With r²SCAN, we obtain for Mg$_{2}$CaAsP (P2/c) a total spin moment of 0.00 μB per formula unit. With LDA, we obtain for ZnTi$_{2}$N MAX phase a total spin moment per formula unit of 0.00 μB. With r2SCAN+U, we obtain for Mn$_{3}$Li$_{8}$Ge$_{4}$O$_{15}$ (P1) a magnetic moment per formula unit of 0.00 μB. Calculations on NiPtCo$_{2}$Fe$_{2}$ (P4mm) with GGA-PBE (remark: another spin order may be lower) yield a net moment per formula unit of 10.00 μB. With PBEsol+SOC, we obtain for AuMnSc$_{2}$C (P4/mmm) (remark: not the ground state; doubtful) a net magnetic moment of 1.12 μB per formula unit. With r²SCAN, we obtain for HfY$_{2}$GeN$_{2}$ (P6$_{3}$/mmc) a total spin moment per formula unit of 0.00 μB. Calculations on U2Co3Si (P63/mmc) with r²SCAN (remark: other calculations of this phase find no net moment) yield a total magnetic moment of 2.03 μB/formula unit. Calculations on HgMn$_{2}$S$_{3}$ (Imm2) with GGA-PBE (remark: another spin order may be lower) yield a total magnetization of 10.00 μB per formula unit. With LDA, we obtain for Ni$_{2}$Pd$_{5}$ (I4/mmm) a total magnetic moment per formula unit of 2.46 μB. Calculations on SnF2 (P41212) with HSE06 yield a net moment per formula unit of 0.00 μB. With PBEsol+SOC, we obtain for Pd$_{4}$RuTa (F-43m) (remark: another spin order may be lower) a total spin moment of 0.88 μB per formula unit. With rMS-RPBEl, we obtain for FeIrPt6 (I4/mmm) (remark: other calculations of this phase find no net moment) a magnetic moment of 4.66 μB/formula unit. With r²SCAN, we obtain for La4Mg2Be3Si5 (Amm2) (remark: the magnetic order is undecided) a total magnetic moment per formula unit of 1.43 μB. Calculations on BiMo$_{3}$ (P-3m1) with r2SCAN+rVV10 yield a magnetic moment per formula unit of 0.00 μB. With r2SCAN+rVV10, we obtain for GaLiGeSe$_{4}$ (I-4) a net magnetic moment of 0.00 μB per formula unit. With r2SCAN+U, we obtain for Mn$_{5}$O$_{8}$ (C2/m) a total spin moment of 0.00 μB/formula unit. Calculations on spinel Cr$_{2}$CuTe$_{4}$ with r2SCAN+rVV10 yield a magnetic moment of 5.50 μB/formula unit. Calculations on Mg(OH)F (Pnma) with r²SCAN yield a total spin moment per formula unit of 0.00 μB. With HSE06+D3, we obtain for Bi$_{4}$ZnMg$_{5}$ (P3m1) a net magnetic moment of 0.00 μB/formula unit. Calculations on Pd$_{2}$UGe$_{2}$ (I4/mmm) with GGA-PBEsol (remark: not the ground state; doubtful) yield a total magnetization of 2.17 μB per formula unit. Calculations on RuNi6Cu5 (Immm) with TM (remark: another spin order may be lower) yield a total spin moment of 3.05 μB per formula unit. Calculations on Co3Al2 (P4/mmm) with OFR2 (remark: another spin order may be lower) yield a magnetic moment of 2.20 μB/formula unit. Calculations on Cr$_{3}$KAs$_{3}$ (P2$_{1}$/m) with r²SCAN yield a total spin moment of 0.00 μB per formula unit. Calculations on VGa$_{2}$Ni$_{3}$O$_{8}$ (R-3m) with PBE+U (remark: another spin order may be lower) yield a net moment per formula unit of 7.0 μB.